DFT results

According to r2SCAN+rVV10, CdBi2 (I4/mmm) has an optical dielectric constant (real part, 633 nm) of -18 and an absorptive part ε2 of the complex permittivity for 633 nm light of 18.
At the r2SCAN level, monoclinic Ba2Pd6GaBi (C2/m) shows an optical dielectric constant (real part, 633 nm) of 2.7 and an absorptive part ε2 of the complex permittivity for 633 nm light of 19.
According to r2SCAN, SrAcPt2 (Amm2) has an optical dielectric constant (real part, 633 nm) of 5.6 and an absorptive part ε2 of the complex permittivity for 633 nm light of 15.
At the r2SCAN level, tetragonal La2PtZn7 (P-4m2) shows an optical dielectric constant (real part, 633 nm) of -9.4 and an absorptive part ε2 of the complex permittivity for 633 nm light of 14.
According to r2SCAN, Ca2Mg2GeSi (P-6m2) has an optical dielectric constant (real part, 633 nm) of 13 and an absorptive part ε2 of the complex permittivity for 633 nm light of 45.
According to r2SCAN, tetragonal BaCaMgSn2 (I-4m2) has an optical dielectric constant (real part, 633 nm) of 8.9 and an absorptive part ε2 of the complex permittivity for 633 nm light of 16.
According to r2SCAN, hexagonal Ti4InSnN2 (P-6m2) has an optical dielectric constant (real part, 633 nm) of 2.0 and an absorptive part ε2 of the complex permittivity for 633 nm light of 24.
According to r2SCAN, monoclinic Hf3Cu2Zn4 (C2/m) has an optical dielectric constant (real part, 633 nm) of -4.9 and an absorptive part ε2 of the complex permittivity for 633 nm light of 16.